Computed values

chalcopyrite BeSnAs₂ [I4̄2d, #122], Sn on the As site (SnAs)
functional: r²SCAN with HSE06 band edges
unpaired electron count at charge +1: 0.00
unpaired electron count at charge 0: 1
unpaired electron count at charge -1: 0.00

Hg₂P₂O₇·2H₂O [P1̄, #2], S on the O site (SO), atomic position 2i: 0.16, 0.76, 0.02
functional: r²SCAN with HSE06 band edges
remark: further charges may be stable
unpaired electron count at charge +1: 1
unpaired electron count at charge 0: 0.00

C₁₅H₁₀CdO₆ [P2/c, #13], vacancy on the C sublattice (VC), at (x, y, z) = (0.24, 0.37, 0.13), Wyckoff 4g
functional: r²SCAN+rVV10 with HSE06 band edges
unpaired electron count at charge +1: 1
unpaired electron count at charge 0: 0.00

SnS2 [R-3m], interstitial H
functional: r²SCAN+rVV10 with HSE06 band edges
remark: further charges may be stable
unpaired electron count at charge +1: 0.00
unpaired electron count at charge 0: 1

Y₃ScO₆ [R3̄, #148], vacancy on the O sublattice (VO), at (0.03, 0.21, 0.4), Wyckoff 18f
functional: r²SCAN with HSE06 band edges
remark: further charges may be stable
unpaired electron count at charge +2: 0.00
unpaired electron count at charge +1: 1
unpaired electron count at charge 0: 0.00
unpaired electron count at charge -1: 1

Al₂SiTe [I4̄2d, #122], Mn on the Al site (MnAl)
functional: r²SCAN+rVV10 with HSE06 band edges
remark: further charges may be stable
unpaired electron count at charge 0: 4
unpaired electron count at charge -1: 5

B8 MgTe, vacancy on the Te sublattice (VTe)
functional: r²SCAN+rVV10 with HSE06 band edges
remark: further charges may be stable
unpaired electron count at charge +2: 0.00
unpaired electron count at charge +1: 1

Sc₂TeS₂ [Immm, #71], Zr on the Sc site (ZrSc)
functional: r²SCAN+rVV10 with HSE06 band edges
remark: further charges may be stable
unpaired electron count at charge +1: 0.00
unpaired electron count at charge 0: 1

NaY(PO₄)F [C2/m, #12], Zr on the Y site (ZrY)
functional: r²SCAN with HSE06 band edges
unpaired electron count at charge +1: 0.00
unpaired electron count at charge 0: 1
unpaired electron count at charge -1: 2

KSrCoH₆ [F4̄3m, #216], Ca on the K site (CaK)
functional: r²SCAN with HSE06 band edges
remark: further charges may be stable
unpaired electron count at charge +1: 0.00
unpaired electron count at charge 0: 1

Al₁₇O₂₁N₃ [P1, #1], F on the O site (FO), on the 1a site, fractional coordinates 0.84, 0.58, 0.82
functional: r²SCAN with HSE06 band edges
unpaired electron count at charge +1: 0.00
unpaired electron count at charge 0: 1
unpaired electron count at charge -1: 0.00

chalcopyrite CdSiAs₂, Si self-interstitial (Siᵢ)
functional: r²SCAN with HSE06 band edges
unpaired electron count at charge +2: 0.00
unpaired electron count at charge +1: 1
unpaired electron count at charge 0: 0.00

ZnAlAsS [R3m, #160], In on the Zn site (InZn)
functional: r²SCAN with HSE06 band edges
unpaired electron count at charge +1: 0.00
unpaired electron count at charge 0: 1
unpaired electron count at charge -1: 0.00

Ba₂GaNbO₆ [Fm3̄m, #225], Ti on the Nb site (TiNb)
functional: r²SCAN with HSE06 band edges
unpaired electron count at charge +1: 0.00
unpaired electron count at charge 0: 1
unpaired electron count at charge -1: 0.00

CsKZrS₃ [C2/c, #15], N on the S site (NS), at (0.22, 0.04, 0.5), Wyckoff 8f
functional: r²SCAN+rVV10 with HSE06 band edges
unpaired electron count at charge +3: 0.00
unpaired electron count at charge +2: 1
unpaired electron count at charge +1: 0.00
unpaired electron count at charge 0: 1
unpaired electron count at charge -1: 0.00

Sr₃GaN₃ [P6₃/m, #176], N self-interstitial (Nᵢ)
functional: r²SCAN with HSE06 band edges
unpaired electron count at charge +2: 1
unpaired electron count at charge 0: 1

Al₂GeSe [I4̄2d, #122], vanadium on the Al site
functional: r²SCAN with HSE06 band edges
unpaired electron count at charge +1: 1
unpaired electron count at charge 0: 2
unpaired electron count at charge -1: 3

Mg2V2O7 [P-1], V vacancy, site 2i at 0.46 0.15 0.36
functional: r²SCAN with HSE06 band edges
unpaired electron count at charge +1: 0.00
unpaired electron count at charge 0: 1
unpaired electron count at charge -1: 2
unpaired electron count at charge -2: 1
unpaired electron count at charge -5: 0.00

CuAlBr4 [P-42c], interstitial Al
functional: r²SCAN+rVV10 with HSE06 band edges
remark: further charges may be stable
unpaired electron count at charge +3: 0.00
unpaired electron count at charge +1: 0.00
unpaired electron count at charge 0: 1
unpaired electron count at charge -1: 0.00

CdInAsS [R3m], In vacancy
functional: r²SCAN+rVV10 with HSE06 band edges
remark: further charges may be stable
unpaired electron count at charge +1: 0.00
unpaired electron count at charge -2: 1

MgCrO₄ [Cmcm, #63], vacancy on the O sublattice (VO), at (0, 0.25, 0.04), Wyckoff 8f
functional: r²SCAN with HSE06 band edges
remark: further charges may be stable
unpaired electron count at charge +2: 0.00
unpaired electron count at charge +1: 1

ordered LiTa₀.₇₅Nb₀.₂₅O₃ [R3, #146], Co on the Li site (CoLi), on the 3a site, fractional coordinates 0, 0, 0.75
functional: r²SCAN with HSE06 band edges
remark: further charges may be stable
unpaired electron count at charge +4: 2
unpaired electron count at charge +3: 1
unpaired electron count at charge +2: 0.00
unpaired electron count at charge +1: 3
unpaired electron count at charge 0: 2

ordered LiTa₀.₅Nb₀.₅O₃ [R3, #146], W on the Nb site (WNb)
functional: r²SCAN with HSE06 band edges
remark: further charges may be stable
unpaired electron count at charge +1: 0.00
unpaired electron count at charge 0: 1

FeSbS [P2₁/c, #14], As on the S site (AsS)
functional: r²SCAN with HSE06 band edges
unpaired electron count at charge 0: 1
unpaired electron count at charge -1: 0.00

AgCuAl₂O₄ [P6̄m2, #187], vacancy on the O sublattice (VO), at (x, y, z) = (0, 0, 0.18), Wyckoff 2g
functional: r²SCAN with HSE06 band edges
remark: further charges may be stable
unpaired electron count at charge +2: 0.00
unpaired electron count at charge +1: 1
unpaired electron count at charge 0: 0.00

AgC₆F₅ [Cmcm, #63], vacancy on the F sublattice (VF), at (x, y, z) = (0.24, 0.16, 0.25), Wyckoff 8g
functional: r²SCAN+rVV10 with HSE06 band edges
remark: further charges may be stable
unpaired electron count at charge +1: 0.00
unpaired electron count at charge 0: 1
unpaired electron count at charge -1: 0.00

WScN₃ [#161], substitutional Eu impurity at the Sc site
functional: r²SCAN with HSE06 band edges
remark: further charges may be stable
unpaired electron count at charge +1: 5
unpaired electron count at charge 0: 6
unpaired electron count at charge -1: 7

BiIn₂GaS₆ [P2₁/m, #11], In on the Bi site (InBi)
functional: r²SCAN+rVV10 with HSE06 band edges
remark: further charges may be stable
unpaired electron count at charge 0: 0.00
unpaired electron count at charge -1: 1
unpaired electron count at charge -2: 0.00

NbS3 [P21/c], Br on S's site, site 4e at 0.13 0.07 0.92
functional: r²SCAN+rVV10 with HSE06 band edges
unpaired electron count at charge +1: 0.00
unpaired electron count at charge 0: 1
unpaired electron count at charge -1: 0.00

TbPtSb [F4̄3m, #216], O on the Sb site (OSb)
functional: r²SCAN with HSE06 band edges
unpaired electron count at charge 0: 1
unpaired electron count at charge -1: 0.00

SrAl₂Se₄ [Cccm, #66], F on the Se site (FSe), 8l Wyckoff site, x = 0.24, y = 0.92, z = 0
functional: r²SCAN+rVV10 with HSE06 band edges
unpaired electron count at charge +1: 0.00
unpaired electron count at charge 0: 1
unpaired electron count at charge -1: 0.00

orthorhombic FeS₂, F on the S site (FS)
functional: r²SCAN with HSE06 band edges
unpaired electron count at charge +1: 0.00
unpaired electron count at charge 0: 1
unpaired electron count at charge -1: 0.00